[r²SCAN] SrWSiN4 in P1: net magnetic moment per f.u. = 0.00 μB
[r²SCAN+rVV10] Pd6Al in R-3m: net magnetic moment per f.u. = 0.00 μB
[GGA-PBEsol] SrCaFeGeO6 in P4/nmm (remark: another spin order may be lower): net magnetic moment per f.u. = 3.60 μB
[WC] VPd3 in Pm-3m (remark: other calculations of this phase find no net moment): net magnetic moment per f.u. = 1.23 μB
[PBE+U] Zn2V2Ta2O9 in P-3c1: net magnetic moment per f.u. = 0.00 μB
[r²SCAN] Y2ZrCo9 in R-3m: net magnetic moment per f.u. = 11.83 μB
[r²SCAN] Ga36AsN35 in Pm: net magnetic moment per f.u. = 0.00 μB
[r²SCAN+rVV10] La4ON2 in R-3m (remark: the magnetic order is undecided): net magnetic moment per f.u. = 0.85 μB
[PBE+U] VP3O9 in Cc: net magnetic moment per f.u. = 2.00 μB
[r²SCAN] CaLa3Mg5 in P4/nmm (remark: the magnetic order is undecided): net magnetic moment per f.u. = 0.10 μB
[r²SCAN+U] K3Ni2F7 in I4/mmm: net magnetic moment per f.u. = 0.00 μB
[LDA] L12 Fe3Ga in Pm-3m: net magnetic moment per f.u. = 6.77 μB
[r²SCAN] Ca2LuRuO6 in P21/c: net magnetic moment per f.u. = 0.00 μB
[GGA-PBE] hollandite KTi4O8: net magnetic moment per f.u. = 1.00 μB
[GGA-PBEsol] Ca3CoO6 in C2/m (remark: another spin order may be lower): net magnetic moment per f.u. = 3.0 μB
[r²SCAN] B5PS in P63mc: net magnetic moment per f.u. = 0.00 μB
[r²SCAN+rVV10] KMnH3 in P63/mmc: net magnetic moment per f.u. = 0.00 μB
[r²SCAN] Mg2NiIrO6 in R3: net magnetic moment per f.u. = 1.0 μB
[r²SCAN+rVV10] Li4SnS4 in I222: net magnetic moment per f.u. = 0.00 μB
[HSEsol] infinite-layer YNiO2 (remark: doubtful; another spin order may be lower): net magnetic moment per f.u. = 0.95 μB
[r²SCAN] Ag6SnO4(SO4) in I41/amd: net magnetic moment per f.u. = 0.00 μB
[r²SCANh] KAg7Cd4Si4S16 in P1: net magnetic moment per f.u. = 0.00 μB
[GGA-PBEsol] HgMnSe2 in P3m1 (remark: other calculations of this phase find no net moment): net magnetic moment per f.u. = 4.99 μB
[r²SCAN+U] BaNiF5 in P212121: net magnetic moment per f.u. = 1.00 μB